DFT results

formula & symmetry & case & functional & remark & result & measured \\
\hline
O$_4$PbRb$_2$Sn & Pmn2$_1$ & - & DFT (r2SCAN) & - & E_above_hull 77 meV/atom; E$_{coh}$ 3.92 eV per atom; D$_{calc}$ 5.33 g/cm³; ΔE$_f$ with SOC -1.524 eV per atom & - \\
Se$_2$Te & C2/m & ε$_{biax}$ = -4.5% in the (100) plane & rev-vdW-DF2 & - & distance from selenium to the furthest atom in its first coordination sphere 2.414 Å & - \\
Mn$_2$NbO$_9$Sr$_3$ & P$\bar{3}$m1 & - & r2SCAN with spin–orbit coupling & - & magnetic anisotropy energy density 0.88 MJ/m³; magnetic anisotropy energy (MAE) 0.49 meV per magnetic atom & - \\
As$_2$Te$_3$ & C2/m & - & HSE06+D3(BJ) & doubtful: a label or description may not fit the structure that was computed & theoretical smallest direct gap 0.568 eV & As2Te3 (monoclinic, C2/m): band gap = 1.0 eV (0 K) \\